Calculated properties

| Crystal | Space group | Functional | Result |
|---|---|---|---|
| V$_{6}$MnGa | Pm$\bar{3}$ | DFT-r2SCAN | formation energy relative to the convex hull 27 meV atom⁻¹; cohesive energy per atom 4.43 eV atom⁻¹; density of states at the Fermi energy 0.55 per eV per atom; γ$_{bare}$ 10.32 mJ/(mol K²); volumetric mass density 6.78 g cm⁻³ |
| AuInMoS$_{4}$ | P2 | PET-MAD, harmonic, at constant volume, on a structure that the potential relaxed and DFT didn't | MLIP harmonic C$_{V}$(298 K) 156.1 J/(mol K) |
| La$_{5}$Cu$_{4}$Ag | P4/mmm | DFT-r2SCAN | formation energy relative to the convex hull 44 meV atom⁻¹; cohesive energy per atom 3.95 eV atom⁻¹; density of states at the Fermi energy 0.75 per eV per atom; γ$_{bare}$ 17.6 mJ/(mol K²); volumetric mass density 7.04 g cm⁻³ |
| BiMnSbO$_{6}$ | P$\bar{3}$1c | r2SCAN+U | heat capacity C$_{v}$ at 50 K 28.8 J/(mol K); heat capacity C$_{v}$ at 100 K 66.6 J/(mol K); heat capacity C$_{v}$ at 200 K 130.5 J/(mol K); heat capacity C$_{v}$ at 298 K 167.4 J/(mol K); heat capacity C$_{v}$ at 600 K 207.0 J/(mol K); heat capacity C$_{v}$ at 1000 K 217.8 J/(mol K) |
| Y4Ni4Al | C2/m | DFT-r2SCAN | formation energy relative to the convex hull 11 meV atom⁻¹; cohesive energy per atom 4.74 eV atom⁻¹; density of states at the Fermi energy 0.79 per eV per atom; γ$_{bare}$ 16.74 mJ/(mol K²); volumetric mass density 5.88 g cm⁻³ |
| LaCo$_{3}$Sn$_{2}$ | P6$_{3}$/mmc | DFT-r2SCAN | formation energy relative to the convex hull 184 meV atom⁻¹; cohesive energy per atom 4.28 eV atom⁻¹; density of states at the Fermi energy 0.76 per eV per atom; γ$_{bare}$ 10.74 mJ/(mol K²); volumetric mass density 7.82 g cm⁻³; formation enthalpy with spin-orbit coupling -0.180 eV atom⁻¹ |
| ScTiGe | P4/nmm | PBEsol+DMFT | Sommerfeld coefficient 7.380 mJ/(mol K²) |
| Nb$_{6}$RhC$_{4}$ | Cmcm | DFT-r2SCAN | formation energy relative to the convex hull 31 meV atom⁻¹; cohesive energy per atom 7.40 eV atom⁻¹; density of states at the Fermi energy 0.40 per eV per atom; γ$_{bare}$ 10.3 mJ/(mol K²); volumetric mass density 8.22 g cm⁻³ |
| Nd5Mn2O12 | C2/m | r2SCAN+U | formation energy relative to the convex hull 0.0 meV atom⁻¹; density of states at the Fermi energy 0.37 per eV per atom; γ$_{bare}$ 16.7 mJ/(mol K²); volumetric mass density 6.34 g cm⁻³; total magnetization excluding 4f moments 5 μB per formula unit |
| RbPu$_{3}$Br$_{8}$ | Pm$\bar{3}$m | r2SCAN+rVV10 | formation energy relative to the convex hull 13 meV atom⁻¹; cohesive energy per atom 3.89 eV atom⁻¹; density of states at the Fermi energy 0.99 per eV per atom; γ$_{bare}$ 27.8 mJ/(mol K²); volumetric mass density 6.19 g cm⁻³; formation enthalpy with spin-orbit coupling -1.836 eV atom⁻¹ |
| CaMn$_{2}$C$_{2}$ | I4/mmm | DFT-r2SCAN | formation energy relative to the convex hull 90 meV atom⁻¹; cohesive energy per atom 4.84 eV atom⁻¹; density of states at the Fermi energy 0.26 per eV per atom; γ$_{bare}$ 3.05 mJ/(mol K²); volumetric mass density 4.64 g cm⁻³ |
| RhSn$_{4}$ | P3$_{1}$21 | PBEsol+DMFT | Sommerfeld coefficient 4.155 mJ/(mol K²) |